| Compound | Symmetry | Case | Functional | Energy gap of the paramagnetic state in the DFT+DMFT calculation of optical properties [eV] | Solar absorptance αs of a 200 nm thick film (DMFT) [%] |
|---|---|---|---|---|---|
| Ca2NbMoO6 | P21/c | double counting: following, bands: r2scan, kelvin: 600, wavelength: 633 | r²SCAN+DMFT at 600 K with no U on the anions | 1.2 | 55 |